Q: What does DFT-r2SCAN give for PtIrRh [P4/nmm]?
A: The magnetic moment is 0.00 μB/formula unit.